crystal & symmetry & functional & remark & magnetic moment [μB/formula unit] \\
\hline
hexagonal Co2Ge3Mn3 & P6_3/mcm, hexagonal & r2SCAN & - & 10.62 \\
monoclinic As2BCs3 & C2/c, monoclinic & r²SCAN+rVV10 & - & 0.00 \\
tetragonal Ba4GaIn & P4/mmm, tetragonal & r²SCAN+rVV10 & - & 0.00 \\
AsTe3 & P-1 & r²SCAN+rVV10 & - & 0.00 \\
Ta3Nb3Fe7 & R3m & r2SCAN & another spin order may be lower & 14.02 \\
Mn2STe & Pm & r²SCAN+rVV10 & - & 0.00 \\
Cr2VO7 & P21 & r²SCAN+U & - & 0.00 \\
monoclinic O48Ti22W & P2/m, monoclinic & r²SCAN+U & - & 0.00 \\
hexagonal FeSn2Zr6 & P-62m, hexagonal & r2SCAN & - & 0.00 \\
cubic NaO6W2 & Fm-3m, cubic & r2SCAN & - & 0.00 \\
cubic Cd4Ir & Im-3m, cubic & r2SCAN & - & 0.00 \\
orthorhombic Al8Fe7 & C222_1, orthorhombic & PBEsol & - & 12.13 \\